First-principles data

We ran r2SCAN on CdZnGaAsS2 in P3m1, trigonal and found that its unit cell volume is 135.4 Å³, its number of atoms in the cell is 6 and its volume per atom is 22.56 Å³. We ran PBE+D3+SOC on 4H-CdI2 and found that its cell volume is 217.7 Å³, its number of formula units Z is 2 and its volume per atom is 36.28 Å³. When Ba3La in Pm-3m, cubic is calculated with r2SCAN, the unit cell volume is 220.7 Å³ and the number of atoms in the cell is 4. We ran r2SCAN on L10 MnPd and found that its conventional cell volume is 29.76 Å³, its number of formula units Z is 1 and its volume per atom is 14.88 Å³. We ran rigid-ion Morse (force field) on TiO2 in Fd-3m, cubic and found that its volume of the conventional unit cell is 558.6 Å³, its number of formula units Z is 8 and its volume per atom is 23.28 Å³. We ran r2SCAN on CaLaPd5Ga2 in P4/mmm, tetragonal and found that its cell volume V (9 atoms) is 168.2 Å³. We ran PET-OMat-S (machine-learned potential) on Ti3Mo3SiGe2 in P-62m, hexagonal and found that its cell volume V is 140.2 Å³ and its number of formula units Z is 1. We ran PBEsol on HgFeRh4Al2 in P4/mmm, tetragonal and found that its conventional cell volume is 112.2 Å³ and its number of atoms in the cell is 8. When Hg6As2Br2Cl in P-1, triclinic is calculated with r2SCAN+rVV10, the unit cell volume (11 atoms) is 299.9 Å³. When FeCo4Pd in Cm, monoclinic is calculated with PBEsol, the unit cell volume is 135.8 Å³ and the number of formula units Z is 2. We ran r2SCAN+rVV10 on Zr2TaCu3 in P4/mmm, tetragonal and found that its cell volume (Z = 1) is 97.38 Å³. When LaHgGa in P6_3/mmc, hexagonal is calculated with LDA, the volume of the unit cell is 142.0 Å³ and the number of atoms in the cell is 6. We ran r2SCAN on Hf3Fe2Zn in P4/mmm, tetragonal and found that its volume of the conventional unit cell is 98.46 Å³ and its number of formula units Z is 1. When MnCoNi6 in P4/mmm, tetragonal is calculated with PBEsol, the unit cell volume (8 atoms) is 85.04 Å³ and the volume per atom is 10.63 Å³. We ran r2SCAN on Zr2C in P42/mnm and found that its unit-cell volume (Z = 2) is 103.2 Å³ and its volume per atom is 17.20 Å³. We ran r2SCAN on Ca2IrH5 in I4mm, tetragonal and found that its unit-cell volume is 188.0 Å³ and its number of formula units Z is 2. When ScZrIr2 in Cmmm, orthorhombic is calculated with rev-vdW-DF2, the volume of the unit cell (8 atoms) is 137.8 Å³. We ran r2SCAN on LaCuGa2Al4 in P4/mmm and found that its cell volume V is 148.0 Å³ and its number of formula units Z is 1. When KNbO3 in Pm-3m is calculated with PET-OMAD-S (machine-learned potential), the unit cell volume (5 atoms) is 63.43 Å³ and the volume per atom is 12.69 Å³. We ran r2SCAN on Zr2Cu in I4/mmm, tetragonal and found that its conventional cell volume (Z = 2) is 115.9 Å³ and its volume per atom is 19.32 Å³. When AuNiS2 in R-3m, rhombohedral is calculated with PET-OMat-S (machine-learned potential), the cell volume (hexagonal axes) is 213.0 Å³ and the number of atoms in the cell is 12. When ordered Sr3.5Ca0.5Ta3VO12 in R32, rhombohedral is calculated with r2SCAN, the unit-cell volume (hexagonal axes) is 1531 Å³ and the number of atoms in the cell is 120. When TaCo2Al5 in I4/mmm, tetragonal is calculated with MACE-MPA-0 (machine-learned potential), the unit cell volume is 220.6 Å³, the number of formula units Z is 2 and the volume per atom is 13.79 Å³. When K2WO4 in C2/m is calculated with PBEsol, the unit cell volume (Z = 4) is 508.2 Å³ and the volume per atom is 18.15 Å³. We ran r2SCAN on TiMo3Si2C6 in P3m1 and found that its volume of the conventional unit cell (Z = 1) is 143.9 Å³. We ran r2SCAN on ZrPt2Zn in Fm-3m and found that its unit cell volume is 265.1 Å³, its number of atoms in the cell is 16 and its volume per atom is 16.57 Å³. When Cu2SiSe3 in Imm2, orthorhombic is calculated with HISS, the cell volume V (Z = 2) is 249.7 Å³. When Ti2Ir7 in Fmmm is calculated with PBEsol, the unit cell volume (Z = 4) is 539.2 Å³. When WTiO4 in Cm, monoclinic is calculated with r2SCAN, the unit cell volume (Z = 4) is 298.0 Å³ and the volume per atom is 12.42 Å³. We ran r2SCAN on ZrNbBeB3 in P3m1, trigonal and found that its conventional cell volume (Z = 1) is 61.20 Å³. When Sr3VSb3 in Cmce is calculated with r2SCAN, the unit cell volume is 1943 Å³ and the number of atoms in the cell is 56. We ran r2SCAN on ZrTi2Cu in Immm, orthorhombic and found that its volume of the conventional unit cell (8 atoms) is 139.1 Å³.